Computed values

PET-OMat-S (machine-learned potential) gives ordered YIn₀.₅Ga₀.₅O₃ (P6̄m2) a unit cell volume (10 atoms) of 136.5 Å³.
r2SCAN meta-GGA gives Mg₂Ti₅N₈ (C2/m) a unit-cell volume of 306.3 Å³ and a number of atoms in the cell of 30.
WC gives Zr₅Co (P4/mmm) a unit cell volume (6 atoms) of 120.3 Å³.
r2SCAN meta-GGA gives AuPbBi (F-43m) a volume of the conventional unit cell of 343.8 Å³, a number of atoms in the cell of 12 and a volume per atom of 28.65 Å³.
DFT-LDA gives NiAlP (F-43m) a cell volume (12 atoms) of 155.0 Å³.
DFT (PBEsol) predicts that In2Al5P3Bi4 (R3m) has a cell volume V (hexagonal axes) of 1180 Å³ and a number of formula units Z of 3.
HSE06 hybrid DFT gives Ba8Ge7O21(SO3) (P1) a unit cell volume (40 atoms) of 690.8 Å³.
r2SCAN meta-GGA gives LaNbO₄ (I4₁/amd) a volume of the unit cell (24 atoms) of 396.3 Å³.
DFT (PBE) gives W₂MoO₉ (Cmmm) a volume of the unit cell (Z = 2) of 336.9 Å³ and a volume per atom of 14.04 Å³.
r2SCAN meta-GGA predicts that Hf₆PdSe₂ (P6̄2m) has a unit cell volume (Z = 1) of 174.4 Å³ and a volume per atom of 19.38 Å³.
r2SCAN meta-GGA predicts that CaAg₂HfO₄ (Pbcm) has a unit cell volume of 491.5 Å³, a number of atoms in the cell of 32 and a volume per atom of 15.36 Å³.
r2SCAN meta-GGA predicts that LiIr₂Sn₃ (P6₃/mmc) has a cell volume V (12 atoms) of 216.7 Å³ and a volume per atom of 18.06 Å³.
PET-MAD-S 1.6 (machine-learned potential) gives Ag₅Cu (Cm) a volume of the unit cell (12 atoms) of 197.9 Å³.
r2SCAN meta-GGA gives SrCd3O4 (Cmmm) a conventional cell volume (16 atoms) of 222.9 Å³.
DFT (PBE) predicts that rock-salt TiN has a unit cell volume (8 atoms) of 76.63 Å³.
HSE06+D3 gives VMo₇F₄₈ (Immm) a volume of the unit cell (112 atoms) of 1997 Å³ and a volume per atom of 17.83 Å³.
PET-OMat-S (machine-learned potential) predicts that Cs₆Au₂I₃Br (C2) has a cell volume of 1345 Å³ and a number of formula units Z of 2.
r2SCAN meta-GGA gives ThReB₄ (Cmmm) a unit cell volume of 267.6 Å³ and a number of atoms in the cell of 24.
PBE+D3(BJ) predicts that Hf₂ZrS₆ (R3̄) has a unit cell volume (hexagonal axes) of 583.2 Å³ and a number of atoms in the cell of 27.
DFT-LDA predicts that Mg₂Zn₄Se₃S₂Te (P1) has a volume of the unit cell of 268.9 Å³ and a number of formula units Z of 1.
DFT (PBE) predicts that chalcopyrite CuInS₂ has a conventional cell volume (16 atoms) of 349.9 Å³ and a volume per atom of 21.87 Å³.
MACE-MPA-0 (machine-learned potential) gives Ti3Zn2Ga (Cmmm) a conventional cell volume of 187.4 Å³ and a number of formula units Z of 2.
GFN1-xTB (tight binding) predicts that Ti (P6/mmm) has a unit cell volume (3 atoms) of 54.65 Å³ and a volume per atom of 18.22 Å³.
PET-OMat-S (machine-learned potential) predicts that ScIn₂BN₄ (C2/m) has a volume of the unit cell (16 atoms) of 179.9 Å³.
HSE06+D3 gives C₆H₁₂N₂PdS₄ (P1̄) a unit-cell volume (Z = 1) of 285.8 Å³.
r2SCAN meta-GGA gives Ac2Si3O9 (I23) a cell volume of 666.4 Å³ and a number of formula units Z of 4.
r2SCAN meta-GGA gives HfCoNiIn (F4̄3m) a volume of the unit cell of 245.1 Å³ and a number of atoms in the cell of 16.
PET-OMat-S (machine-learned potential) gives Pt₅SnP (P4/mmm) a volume of the unit cell of 113.7 Å³, a number of formula units Z of 1 and a volume per atom of 16.24 Å³.
r2SCAN meta-GGA predicts that Sc₆Cu₂Ga (Immm) has a conventional cell volume of 730.4 Å³ and a number of formula units Z of 4.
PET-OMAD-S (machine-learned potential) gives MnP-type WP (Pnma) a unit cell volume (Z = 4) of 114.4 Å³.
HSE06 hybrid DFT gives AgZnGaS₃ (Cm) a conventional cell volume of 254.2 Å³ and a number of atoms in the cell of 12.
DFT (PBEsol) predicts that Sc₈PdCu₂ (C2/m) has a cell volume V (22 atoms) of 437.7 Å³.